DFT results

Compound, Space group, System, Functional, Remark, Result
Ir1 Sr1 Zn2(11-20) surface, R-3m, 10.7 Å film, r2SCAN+rVV10, doubtful: it includes the strain energy of another functional's geometry, specific surface energy 1.32 J m-2
Co1 Cs2 Mn1 S4, Fddd, -, r2SCAN, -, T_MFA 2320 K; Weiss temperature -2850 K; magnon bandwidth 331 meV
Cr1 Cu1 O2, P63/mmc, -, r2SCAN+U, -, rigidity modulus 57 GPa; modulus of elasticity in tension 155 GPa
Cl1 Gd1 H2 O2, P21/m, -, r2SCAN, -, E above hull 0.0 meV atom⁻¹; atomisation energy per atom 4.88 eV atom⁻¹; crystallographic density Dx 5.19 g cm⁻³
Rb3NbF7, Cm, -, HSE06, -, max. abs. magnetic moment per Nb atom (within atomic spheres) 0.52 μB
wurtzite AlSb, -, -, r2SCAN, signs depend on the cell's orientation, SHG tensor component d33 72.5 pm/V; SHG tensor component d31 -22.5 pm/V
Br4 Cs2 Pt1, P4/mmm, -, r2SCAN+rVV10, -, in-plane (ab) electron effective mass 0.59 m₀; me*[001] 13 m₀
Ba3 S7 Ta2, Cmmm, -, r2SCAN+rVV10, -, "ωp 3.17 eV; vF,rms 5.91 ×10⁵ m/s; ρλ 30.7 ×10⁻¹⁶ Ω m²; smallest principal plasma frequency 1.34 eV; maximum Drude plasma frequency 3.95 eV; electrical resistivity times electron mean free path (ρ·λ) for transport along the best axis 21.2 ×10⁻¹⁶ Ω m²"
Al7 Ca1 Cu1 La1(001) surface, P4mm, "Cu-terminated, with 2 Al beneath and, on the other side, Ca-terminated, with Al beneath", r2SCAN, -, averaged surface energy E_surf 1.24 J m-2; azimuthally averaged mean surface stress (tensile > 0) -0.5 N/m
Cu3NbTe2S2, Cmm2, -, r2SCAN, -, hydrostatic pressure coefficient of the energy gap -26.9 meV/GPa; calculated hydrostatic deformation potential of the gap (dE_g/dlnV) 1.05 eV; calculated logarithmic volume derivative of the minimum direct bandgap 1.63 eV; K 39.1 GPa
Mo3 Sn1, P4/mmm, on the lattice of Ta3Sn, HSE06, -, calculated band gap 0.00 eV
Ni1 Pd7, Fm-3m, -, PBEsol+DMFT, -, largest paramagnetic-state d-shell local moment at long times 0.912 μB; maximum instantaneous local moment of a d shell 1.037 μB
La2 Si6 Zn3, Cmcm, -, r2SCAN, -, reflectivity for light of wavelength 450 nm 57 %; reflectivity for light of wavelength 550 nm 52 %; reflectivity for light of wavelength 633 nm 53 %; reflectivity for light of wavelength 650 nm 53 %
Li2AcRhH8, P-3m1, -, r2SCAN, -, "bandgap (r2SCAN, SOC not included) 2.36 eV"
Ba3 O9 Pt2 Zr1, P63/mmc, holes, r2SCAN + SOC, -, thermoelectric power (TEP) at 300 K with doping of 1e+18 per cubic centimetre 713 uV/K; thermoelectric power (TEP) at 300 K with doping of 1e+19 per cubic centimetre 515 uV/K; thermoelectric power (TEP) at 300 K with doping of 1e+20 per cubic centimetre 317 uV/K
Ga5 Ir6 Ti1, Immm, -, r2SCAN, -, main component Vzz of the EFG tensor at Ti -1.00 ×10²¹ V/m²; EFG asymmetry (Ti) 0.62; magnitude of e²qQ/h at the Ti site 5.95 MHz; highest Ti NQR frequency 1.22 MHz
O20 Sn7 Ti3, Amm2, temperature: 300, HSE06, -, "lattice thermal cond. κ_latt ∥ c (T = 300 K, HSE06, Boltzmann eq.) 5.94 W m-1 K-1"
AlB2-type VB2, -, -, isotropic Eliashberg theory in r2SCAN, -, superconducting transition temperature from isotropic Eliashberg theory 0.0 K
Hf0.45Si0.34Al0.11Y0.1O1.9 glass, -, -, r2SCAN+rVV10, a learned potential made the glass, mass density ρm 6.01 g cm⁻³
BiRhO3, R3c, -, r2SCAN, -, DOS effective mass md* of the conduction band 1.9 m₀; effective conduction band density of states (300 K) 6.7e+19 cm^-3; gap to the next-higher conduction band 0.00 eV; effective mass of holes 1.6 m₀; valence band DOS mass 5.2 m₀; effective density of states at the valence band edge at 300 K 3e+20 cm^-3
Ce1 Ge1 H1 Ir1, P-6m2, -, r2SCAN, -, worst-axis resistivity scaling figure of merit ρ0 × λ 42.9 ×10⁻¹⁶ Ω m²
Ru5 Si4 Ta1, P4/mmm, -, r2SCAN, -, K0 276 GPa
Ge2 Mg1 Sr1 Zn2, P-3m1, -, r2SCAN, -, main component Vzz of the EFG tensor at Sr -0.05 ×10²¹ V/m²; EFG asymmetry (Sr) 0.00; magnitude of e²qQ/h at the Sr site 0.340 MHz; highest Sr NQR frequency 0.057 MHz; main component Vzz of the EFG tensor at Mg 0.08 ×10²¹ V/m²; EFG asymmetry (Mg) 0.00
Ag2 Cr1 O5, C2/c, -, r2SCAN, -, hydrostatic pressure coefficient of the energy gap -20.4 meV/GPa; calculated hydrostatic deformation potential of the gap (dE_g/dlnV) 1.11 eV; calculated logarithmic volume derivative of the minimum direct bandgap 0.40 eV; d ln μ/d ln V of the magnetic moment μ 0.23; K 54.5 GPa